DFT results

At the r2SCAN level, Pd6BiSe2 [I4mm, no. 107] shows an energy above hull of 61 meV/atom, a cohesive energy of 3.78 eV/atom, a states at Fermi level of 0.64 per eV per atom, an unenhanced Sommerfeld coefficient of 13.59 mJ/(mol K²), a density of 10.02 g/cm³ and a formation energy with spin-orbit coupling of -0.204 eV/atom.
According to r2SCAN, AgCu2SiS4 [I-42m, no. 121] has an energy above hull of 7 meV/atom, a cohesive energy of 3.87 eV/atom, a states at Fermi level of 0.74 per eV per atom, an unenhanced Sommerfeld coefficient of 14.00 mJ/(mol K²) and a density of 4.35 g/cm³.
At the r²SCAN+rVV10 level, a-Si38.7O29.4N31.9 (remark: a learned potential made the glass) shows a vibrational entropy at 300 K of 1.36 k_B per atom and a zero-point energy of 109 meV/atom.
At the PBEsol+DMFT level, Sr2CoGe [R3m, no. 160] (uniaxially strained by +2% along [0001]) shows an electronic heat capacity coefficient γ of 13.940 mJ/(mol K²).
According to PBEsol+DMFT, IrNiO4 [I41md, no. 109] has an electronic heat capacity coefficient γ of 16.710 mJ/(mol K²).
According to r2SCAN, Cr2Mn [I4/mmm, no. 139] has an energy above hull of 30 meV/atom, a cohesive energy of 3.37 eV/atom, a states at Fermi level of 0.45 per eV per atom, an unenhanced Sommerfeld coefficient of 3.15 mJ/(mol K²) and a density of 6.35 g/cm³.
According to r²SCAN, harmonic, MgB2O4 [C2/c, no. 15] has a ratio of the lowest phonon gap's upper edge to its lower (1 if there is no gap) by r2SCAN of 1, a zero-point energy by r2SCAN of 116.3 meV per atom and a vibrational entropy at 298 K by r2SCAN of 63.7 J/(mol K).
According to r2SCAN, Dy2S3 [Pnma] has a vibrational entropy (50 K) of 15.5 J/(mol K), a vibrational entropy (100 K) of 50.5 J/(mol K), a vibrational entropy (200 K) of 113.0 J/(mol K), a vibrational entropy (298 K) of 157.0 J/(mol K), a vibrational entropy (600 K) of 240.5 J/(mol K) and a vibrational entropy (1000 K) of 303.5 J/(mol K).
At the r²SCAN+rVV10 level, a-In12.7Sn11.4W6Si3.3O66.6 (remark: a learned potential made the glass) shows a vibrational entropy at 300 K of 2.45 k_B per atom and a zero-point energy of 71.4 meV/atom.
At the r2SCAN level, Ba3PdIn3 [C2/m, no. 12] shows an energy above hull of 44 meV/atom, a cohesive energy of 3.07 eV/atom, a states at Fermi level of 0.75 per eV per atom, an unenhanced Sommerfeld coefficient of 12.32 mJ/(mol K²) and a density of 5.79 g/cm³.
At the r2SCAN level, HfPt4Zn2In [P4/mmm, no. 123] shows an energy above hull of 84 meV/atom, a cohesive energy of 5.05 eV/atom, a states at Fermi level of 0.26 per eV per atom, an unenhanced Sommerfeld coefficient of 4.80 mJ/(mol K²), a density of 15.5 g/cm³ and a formation energy with spin-orbit coupling of -0.711 eV/atom.
At the r2SCAN level, Sr4Zn6F19 [I23, no. 197] shows a vibrational entropy (50 K) of 64 J/(mol K), a vibrational entropy (100 K) of 241 J/(mol K), a vibrational entropy (200 K) of 577 J/(mol K), a vibrational entropy (298 K) of 826 J/(mol K), a vibrational entropy (600 K) of 1305 J/(mol K) and a vibrational entropy (1000 K) of 1668 J/(mol K).
At the r2SCAN level, SrCa [Pmma] shows an energy above hull of 0.0 meV/atom, a cohesive energy of 1.95 eV/atom, a states at Fermi level of 0.47 per eV per atom, an unenhanced Sommerfeld coefficient of 2.22 mJ/(mol K²) and a density of 2.14 g/cm³.
At the r²SCAN, harmonic level, HfCu6Si2 [P4/mmm] shows a ratio of the lowest phonon gap's upper edge to its lower (1 if there is no gap) by r2SCAN of 1.24, a zero-point energy by r2SCAN of 36.9 meV per atom and a vibrational entropy at 298 K by r2SCAN of 274.5 J/(mol K).
According to r2SCAN, Ca2PdRuO6 [C2/m, no. 12] has an energy above hull of 65 meV/atom, a cohesive energy of 5.02 eV/atom, a states at Fermi level of 0.11 per eV per atom, an unenhanced Sommerfeld coefficient of 2.7 mJ/(mol K²) and a density of 5.48 g/cm³.
According to r2SCAN, Rh2FeIn [P4/mmm, no. 123] has an energy above hull of 8 meV/atom, a cohesive energy of 4.85 eV/atom, a states at Fermi level of 0.32 per eV per atom, an unenhanced Sommerfeld coefficient of 3.00 mJ/(mol K²) and a density of 10.46 g/cm³.